| crystal | space group | theory | remark | magnetic moment [μB per atom] |
|---|---|---|---|---|
| Cu<sub>3</sub>Nb<sub>2</sub>Tc<sub>2</sub>O<sub>12</sub> | Pn-3 | r²SCAN+U | - | 0.16 |
| monoclinic EuPO<sub>4</sub> | - | vdW-DF-cx | - | 1.00 |
| Ca3In2As4 | Pnnm | r²SCAN+rVV10 | - | 0.00 |
| Ti3Co3IrAl | C2221 | DFT (LDA) | doubtful: the smearing may have much effect on the result | 0.19 |
| TaV<sub>3</sub>Au<sub>8</sub> | Immm | DFT-PBEsol | doubtful | 0.03 |
| Yb<sub>2</sub>(C<sub>2</sub>O<sub>4</sub>)(HPO<sub>3</sub>)<sub>2</sub>·4H<sub>2</sub>O | P-1 | DFT (r2SCAN) | - | 0.03 |
| LiPdPtSb | P4/nmm | DFT (r2SCAN) | - | 0.00 |
| antifluorite Na<sub>2</sub>O | - | SCAN | - | 0.00 |
| Pr<sub>8</sub>CoV<sub>3</sub>O<sub>16</sub>(AsO<sub>4</sub>)<sub>4</sub> | Cm | DFT (r2SCAN) | 4f moments left out | 0.00 |
| Th<sub>2</sub>C | Fd-3m | DFT (r2SCAN) | the magnetic order is undecided | 0.19 |
| AgInVF<sub>6</sub> | F-43m | DFT-PBEsol | - | 0.11 |
| La2AuZnGe2 | Pmm2 | DFT (r2SCAN) | - | 0.05 |